Simulation summary

At the MACE-MPA-0+D3(BJ) (machine-learned potential) level, germanium tetrafluoride [I-43m] (at 3 GPa) shows a lowest optical phonon at the zone centre (negative if imaginary) of 146.4 cm⁻¹.
At the r²SCAN+SOC level, Mg14InSn [P4/mmm] shows a density of states within about 0.4 eV of the Fermi level of 0.378 states/eV per atom.
According to HSE06 hybrid DFT, La3CuZrS7 [P63] (-1.2% biaxial strain in the (10-10) plane) has an electron effective mass of 0.69 electron masses.
According to r2SCAN meta-GGA, HoGa6 [P4/nbm] has an absorption of a small sphere in water (400 to 700 nm) of 7.6 μm²/μm³ and an absorption of a small sphere in water (700 to 1350 nm) of 2.5 μm²/μm³.
According to HSE06 with r²SCAN's spin-orbit shift, a MgAl2Se4/ZrSe3 heterobilayer has a theoretical lower sheet's gap of 1.22 eV and a theoretical upper sheet's gap of 2.10 eV.
According to r2SCAN meta-GGA, ordered Cd0.8Zn0.2O [R3m] (remark: without LO-TO splitting) has a highest zone-center phonon of 550 cm⁻¹.
According to HSE06 + spin-orbit coupling, p-type transport in Hf2(CN2)N2 [P-3m1] has a Seebeck coefficient at 600 K (doping 1e+18 per cm³) of 701 μV/K, a Seebeck coefficient at 600 K (doping 1e+19 per cm³) of 503 μV/K, a Seebeck coefficient at 600 K (doping 1e+20 per cm³) of 305 μV/K and a Seebeck coefficient at 600 K (doping 1e+21 per cm³) of 121 μV/K.
At the r2SCAN meta-GGA level, YPd3Au2 [P6/mmm] shows a shear modulus of 50 GPa and a Young's modulus of 134 GPa.
At the r²SCAN+U level, ZnNiF4 [P-1] shows an energy above hull of 93 meV/atom and a density of 4.92 g/cm³.
At the r2SCAN meta-GGA level, NaPaF5 [C2/c] shows a formation energy of -3.79 eV per atom.
At the r2SCAN meta-GGA level, La3Rh2Cu2Ge2Si2 [Immm] shows a field gradient Vzz (Ge) of 9.73 ×10²¹ V/m², a field gradient's asymmetry (Ge) of 0.17, a quadrupole coupling size (Ge) of 46.1 MHz, a highest NQR line (Ge) of 7.67 MHz, a field gradient Vzz (Si) of -0.79 ×10²¹ V/m² and a field gradient's asymmetry (Si) of 0.11.
According to r2SCAN meta-GGA, ScHfSn4 [Amm2] has an elastic constant (C11) of 149 GPa, an elastic constant (C12) of 75.0 GPa, an elastic constant (C13) of 47.2 GPa, an elastic constant (C22) of 132 GPa, an elastic constant (C23) of 46.4 GPa and an elastic constant (C33) of 113 GPa.
At the r2SCAN meta-GGA level, Sn7C [Pm] shows a lattice constant a of 7.215 Å, a lattice constant b of 4.329 Å, a lattice constant c of 7.596 Å, a density of 5.900 g/cm³, a mean distance to the nearest neighbour of 2.527 Å and a β of the conventional cell of 90.34 °.
According to HSE06 hybrid DFT, HfVAl6 [P4/mmm] has a lowest optical phonon at the zone centre (negative if imaginary) of 137.3 cm⁻¹.
At the r²SCAN+rVV10 level, amorphous 25La2O3·45SrO·30ZrO2 (remark: a learned potential made the glass; this method failed its lab check; its conductivities tend to be low) shows a Allen-Feldman thermal conductivity (600 K) of 0.800 W/(m K).
At the PET-OMAD-S (machine-learned potential) level, TiNbAlC [P-6m2] shows a volume of 13.9 Å³ per atom.